r²SCAN predicts that Sr2InGa3Al4 (P-4m2) has an electric field gradient (EFG) Vzz at strontium nuclei of 1.92 ×10²¹ V/m², a Sr-site field-gradient asymmetry parameter of 0.11, a magnitude of e²qQ/h at the Sr site of 14.1 MHz, a highest-frequency Sr NQR line of 2.35 MHz, an electric field gradient (EFG) Vzz at indium nuclei of -11.1 ×10²¹ V/m² and an In-site field-gradient asymmetry parameter of 0.00.
r²SCAN predicts that K2PbP4O12 (I-4) has an electric field gradient (EFG) Vzz at phosphorus nuclei of -7.98 ×10²¹ V/m² and a P-site field-gradient asymmetry parameter of 0.62.
r²SCAN gives Mg2TcN3 (P-1, triclinic) an electric field gradient (EFG) Vzz at technetium nuclei of -7.59 ×10²¹ V/m², a Tc-site field-gradient asymmetry parameter of 0.28, a magnitude of e²qQ/h at the Tc site of 23.7 MHz and a highest-frequency Tc NQR line of 3.92 MHz.
r²SCAN predicts that Y2ZrZn6 (P6/mmm, hexagonal) has an electric field gradient (EFG) Vzz at zinc nuclei of 6.91 ×10²¹ V/m², a Zn-site field-gradient asymmetry parameter of 0.09, a magnitude of e²qQ/h at the Zn site of 20.4 MHz and a highest-frequency Zn NQR line of 6.11 MHz.
r²SCAN predicts that Hf2ZrB6 (P6/mmm, hexagonal) has an electric field gradient (EFG) Vzz at hafnium nuclei of 10.5 ×10²¹ V/m², a Hf-site field-gradient asymmetry parameter of 0.00, a magnitude of e²qQ/h at the Hf site of 854 MHz, a highest-frequency Hf NQR line of 183 MHz, an electric field gradient (EFG) Vzz at zirconium nuclei of 4.31 ×10²¹ V/m² and a Zr-site field-gradient asymmetry parameter of 0.00.
r2SCAN+rVV10 gives CsNaSnBr4 (P21/m) an electric field gradient (EFG) Vzz at cesium nuclei of -6.26 ×10²¹ V/m², a Cs-site field-gradient asymmetry parameter of 0.60, a magnitude of e²qQ/h at the Cs site of 0.519 MHz, a highest-frequency Cs NQR line of 0.107 MHz, an electric field gradient (EFG) Vzz at sodium nuclei of 0.62 ×10²¹ V/m² and a Na-site field-gradient asymmetry parameter of 0.69.
r²SCAN gives SrAuZn3 (I4mm, tetragonal) an electric field gradient (EFG) Vzz at strontium nuclei of 3.32 ×10²¹ V/m², a Sr-site field-gradient asymmetry parameter of 0.00, a magnitude of e²qQ/h at the Sr site of 24.5 MHz and a highest-frequency Sr NQR line of 4.09 MHz.
r²SCAN predicts that BaIrAgGa2 (P4/mmm, tetragonal) has an electric field gradient (EFG) Vzz at barium nuclei of 2.62 ×10²¹ V/m², a Ba-site field-gradient asymmetry parameter of 0.00, a magnitude of e²qQ/h at the Ba site of 15.0 MHz, a highest-frequency Ba NQR line of 7.48 MHz, an electric field gradient (EFG) Vzz at silver nuclei of -26.6 ×10²¹ V/m² and an Ag-site field-gradient asymmetry parameter of 0.00.